First-principles data

Crystal	Symmetry	Functional	Remark	Net moment [μB/formula unit]
Fe4Co5Ga	P63/mmc	r2SCAN meta-GGA	-	20.0
Sr3VO5	Pcca	r2SCAN+U	the magnetic order is undecided	0.00
RbLaCdTe3	Cmcm	r2SCAN+rVV10	-	0.00
Ni13Fe2O16	C2/m	HSE06 hybrid DFT	-	8.00
sodium metavanadate	Cmcm	r2SCAN+U+rVV10	-	0.00
Zn2AlCr3S8	R-3m	r2SCAN meta-GGA	-	0.00
CdMn2ZnSe4	Pm	DFT (PBE)	-	0.00
CaRh6Si4	P-6m2	r2SCAN meta-GGA	-	0.00
CdZnSeS	I212121	r2SCAN meta-GGA	-	0.00
FeInF6	R-3	DFT-LDA	not the ground state	5.00
LuYAl2O6	Pmc21	r2SCAN meta-GGA	-	0.00
Na2AlO(BO3)	P21/c	r2SCAN meta-GGA	-	0.00
Y3CoAlS7	P63	r2SCAN meta-GGA	other calculations of this phase find no net moment	2.15
L12 CuNi3	-	DFT (PBE)	doubtful	1.48
Na2Cu2MgZnTe4	Pm	r2SCAN meta-GGA	-	0.00
TiW2B4	P42/mmc	r2SCAN meta-GGA	-	0.00